{"compound": "AgCd3F20Hf3", "space_group": "P63/m, #176", "method": "DFT (r2SCAN)", "hydrostatic pressure coefficient of the energy gap [meV/GPa]": 6.4, "calculated ∂Eg/∂(ln V) [eV]": -0.60, "calculated hydrostatic deformation potential of the lowest direct gap (dE/d ln V) [eV]": -0.55, "bulk modulus [GPa]": 93.4}
{"compound": "YBi2O4I", "space_group": "P4/mmm", "method": "DFT (r2SCAN)", "hydrostatic pressure coefficient of the energy gap [meV/GPa]": 105, "calculated ∂Eg/∂(ln V) [eV]": -6.91, "calculated hydrostatic deformation potential of the lowest direct gap (dE/d ln V) [eV]": -7.66, "bulk modulus [GPa]": 66.0}
{"compound": "cubic CaO6Ta2", "method": "DFT (r2SCAN)", "hydrostatic pressure coefficient of the energy gap [meV/GPa]": 21.2, "calculated ∂Eg/∂(ln V) [eV]": -3.62, "calculated hydrostatic deformation potential of the lowest direct gap (dE/d ln V) [eV]": -3.62, "bulk modulus [GPa]": 171}
{"compound": "Ca5SbSn2", "space_group": "I4/mcm, #140", "method": "DFT (r2SCAN)", "hydrostatic pressure coefficient of the energy gap [meV/GPa]": 20.2, "calculated ∂Eg/∂(ln V) [eV]": -0.73, "calculated hydrostatic deformation potential of the lowest direct gap (dE/d ln V) [eV]": -0.73, "logarithmic derivative of the magnetic moment with respect to volume": 0.03, "bulk modulus [GPa]": 36.2}
{"compound": "F6KNaTh", "space_group": "P-3, #147", "method": "DFT (r2SCAN)", "hydrostatic pressure coefficient of the energy gap [meV/GPa]": 19.2, "calculated ∂Eg/∂(ln V) [eV]": -0.86, "calculated hydrostatic deformation potential of the lowest direct gap (dE/d ln V) [eV]": -0.61, "bulk modulus [GPa]": 45.0}
{"compound": "K4S4Si", "space_group": "P42/nmc, #137", "method": "r2SCAN+rVV10", "hydrostatic pressure coefficient of the energy gap [meV/GPa]": 149, "calculated ∂Eg/∂(ln V) [eV]": -3.83, "calculated hydrostatic deformation potential of the lowest direct gap (dE/d ln V) [eV]": -3.83, "bulk modulus [GPa]": 25.6}
{"compound": "AsSSe", "space_group": "P21, #4", "method": "r2SCAN+rVV10", "hydrostatic pressure coefficient of the energy gap [meV/GPa]": -191, "calculated ∂Eg/∂(ln V) [eV]": 2.39, "calculated hydrostatic deformation potential of the lowest direct gap (dE/d ln V) [eV]": 2.46, "bulk modulus [GPa]": 12.5}
{"compound": "Au4S3Tl2", "space_group": "Pmmn, #59", "method": "DFT (r2SCAN)", "hydrostatic pressure coefficient of the energy gap [meV/GPa]": -53.1, "calculated ∂Eg/∂(ln V) [eV]": 1.41, "calculated hydrostatic deformation potential of the lowest direct gap (dE/d ln V) [eV]": 1.41, "bulk modulus [GPa]": 26.6}
{"compound": "MoSe4Te2W2", "space_group": "P3m1, #156", "method": "r2SCAN+rVV10", "hydrostatic pressure coefficient of the energy gap [meV/GPa]": 15.4, "calculated ∂Eg/∂(ln V) [eV]": -0.52, "calculated hydrostatic deformation potential of the lowest direct gap (dE/d ln V) [eV]": -1.72, "bulk modulus [GPa]": 33.7}
{"compound": "CrGaO6Ta", "space_group": "P42nm, #102", "method": "r2SCAN+U", "hydrostatic pressure coefficient of the energy gap [meV/GPa]": 5.9, "calculated ∂Eg/∂(ln V) [eV]": -1.42, "calculated hydrostatic deformation potential of the lowest direct gap (dE/d ln V) [eV]": -1.51, "logarithmic derivative of the magnetic moment with respect to volume": 0.79, "bulk modulus [GPa]": 241}
{"compound": "cubic AlF6K3", "method": "DFT (r2SCAN)", "hydrostatic pressure coefficient of the energy gap [meV/GPa]": 129, "calculated ∂Eg/∂(ln V) [eV]": -6.01, "calculated hydrostatic deformation potential of the lowest direct gap (dE/d ln V) [eV]": -6.01, "bulk modulus [GPa]": 46.4}
{"compound": "γ-MnO2", "space_group": "C2/m, #12", "method": "r2SCAN+U", "hydrostatic pressure coefficient of the energy gap [meV/GPa]": 7.0, "calculated ∂Eg/∂(ln V) [eV]": -1.19, "calculated hydrostatic deformation potential of the lowest direct gap (dE/d ln V) [eV]": -1.83, "logarithmic derivative of the magnetic moment with respect to volume": 0.46, "bulk modulus [GPa]": 172, "expt.": "MnO2 (pyrolusite, P42/mnm): bulk modulus 260 GPa (isothermal)"}
{"compound": "Bi5CuS8", "space_group": "C2, #5", "method": "DFT (r2SCAN)", "hydrostatic pressure coefficient of the energy gap [meV/GPa]": -19.2, "calculated ∂Eg/∂(ln V) [eV]": 0.83, "calculated hydrostatic deformation potential of the lowest direct gap (dE/d ln V) [eV]": 1.33, "bulk modulus [GPa]": 43.4}
{"compound": "AgGa5S8", "space_group": "P-42m, #111", "method": "DFT (r2SCAN)", "hydrostatic pressure coefficient of the energy gap [meV/GPa]": 42.3, "calculated ∂Eg/∂(ln V) [eV]": -1.83, "calculated hydrostatic deformation potential of the lowest direct gap (dE/d ln V) [eV]": -2.03, "bulk modulus [GPa]": 43.3}
{"compound": "manganotapiolite (MnO6Ta2)", "method": "r2SCAN+U", "hydrostatic pressure coefficient of the energy gap [meV/GPa]": -29.0, "calculated ∂Eg/∂(ln V) [eV]": 5.65, "calculated hydrostatic deformation potential of the lowest direct gap (dE/d ln V) [eV]": 5.65, "logarithmic derivative of the magnetic moment with respect to volume": 0.12, "bulk modulus [GPa]": 195}
{"compound": "O2RbTl", "space_group": "R-3m, #166", "method": "DFT (r2SCAN)", "hydrostatic pressure coefficient of the energy gap [meV/GPa]": 45.3, "calculated ∂Eg/∂(ln V) [eV]": -3.76, "calculated hydrostatic deformation potential of the lowest direct gap (dE/d ln V) [eV]": -4.06, "bulk modulus [GPa]": 83.0}
{"compound": "EuHgS4Sn", "space_group": "Ama2, #40", "method": "r2SCAN+rVV10", "hydrostatic pressure coefficient of the energy gap [meV/GPa]": 33.0, "calculated ∂Eg/∂(ln V) [eV]": -1.34, "calculated hydrostatic deformation potential of the lowest direct gap (dE/d ln V) [eV]": -1.34, "logarithmic derivative of the magnetic moment with respect to volume": 0.05, "bulk modulus [GPa]": 40.5}
{"compound": "rock-salt AgCl", "method": "DFT (r2SCAN)", "hydrostatic pressure coefficient of the energy gap [meV/GPa]": -0.5, "calculated ∂Eg/∂(ln V) [eV]": 0.03, "calculated hydrostatic deformation potential of the lowest direct gap (dE/d ln V) [eV]": -3.45, "bulk modulus [GPa]": 50.5, "expt.": "bulk modulus 44 GPa (adiabatic)"}
{"compound": "AsCaFeO5", "space_group": "P212121, #19", "method": "r2SCAN+U", "hydrostatic pressure coefficient of the energy gap [meV/GPa]": -17.5, "calculated ∂Eg/∂(ln V) [eV]": 1.28, "calculated hydrostatic deformation potential of the lowest direct gap (dE/d ln V) [eV]": 1.44, "logarithmic derivative of the magnetic moment with respect to volume": 0.05, "bulk modulus [GPa]": 73.5}
{"compound": "Cu2KNbSe4", "space_group": "Ama2, #40", "method": "r2SCAN+rVV10", "hydrostatic pressure coefficient of the energy gap [meV/GPa]": -34.1, "calculated ∂Eg/∂(ln V) [eV]": 0.90, "calculated hydrostatic deformation potential of the lowest direct gap (dE/d ln V) [eV]": 0.71, "bulk modulus [GPa]": 26.3}
{"compound": "SrTeO4", "space_group": "I41/a", "method": "DFT (r2SCAN)", "hydrostatic pressure coefficient of the energy gap [meV/GPa]": 19.9, "calculated ∂Eg/∂(ln V) [eV]": -1.46, "calculated hydrostatic deformation potential of the lowest direct gap (dE/d ln V) [eV]": -1.46, "bulk modulus [GPa]": 73.3}
{"compound": "C14H10N2O", "space_group": "P-1, #2", "method": "r2SCAN+rVV10", "hydrostatic pressure coefficient of the energy gap [meV/GPa]": -53.5, "calculated ∂Eg/∂(ln V) [eV]": 0.64, "calculated hydrostatic deformation potential of the lowest direct gap (dE/d ln V) [eV]": 0.47, "bulk modulus [GPa]": 11.9}
{"compound": "C13H7Cl3O3", "space_group": "P-1, #2", "method": "r2SCAN+rVV10", "hydrostatic pressure coefficient of the energy gap [meV/GPa]": -177, "calculated ∂Eg/∂(ln V) [eV]": 2.18, "calculated hydrostatic deformation potential of the lowest direct gap (dE/d ln V) [eV]": 2.18, "bulk modulus [GPa]": 12.3}
{"compound": "Ge2Rb2S5", "space_group": "C2/c, #15", "method": "r2SCAN+rVV10", "hydrostatic pressure coefficient of the energy gap [meV/GPa]": 29.8, "calculated ∂Eg/∂(ln V) [eV]": -0.49, "calculated hydrostatic deformation potential of the lowest direct gap (dE/d ln V) [eV]": -0.49, "bulk modulus [GPa]": 16.4}